First-principles data

Crystal  Space group  Method  Result
rhombohedral Ag₃PbSeI₃  R3m  r2SCAN meta-GGA  cell volume (hexagonal axes, 24 atoms) 792.2 Å³
SrGeO2  Pmmn  GGA-PBEsol  cell volume 151.5 Å³; number of atoms in the cell 8
cubic Nb₄Rh₄Sn₃Sb (niobium rhodium tin antimonide)  P-43m  r2SCAN meta-GGA  cell volume 234.7 Å³; number of formula units Z 1; volume per atom 19.56 Å³
tetragonal intermetallic OsPt₆Ni  P4/mmm  GGA-PBEsol  cell volume (Z = 1) 114.6 Å³
rhombohedral GeSi₁₃  R3m  PET-OMat-S (machine-learned potential)  cell volume (hexagonal axes, 42 atoms) 865.9 Å³
Cs2TeCl4Br2  I4/mmm  PET-OMat-S+D3(BJ) (machine-learned potential)  cell volume 608.9 Å³; number of formula units Z 2
monoclinic Ra₆Sb₂Se₃  C2/m  r2SCAN meta-GGA  cell volume 1074 Å³; number of atoms in the cell 22
orthorhombic intermetallic MgY₃Rh₃Zn₂  Amm2  r2SCAN meta-GGA  cell volume 348.2 Å³; number of formula units Z 2; volume per atom 19.34 Å³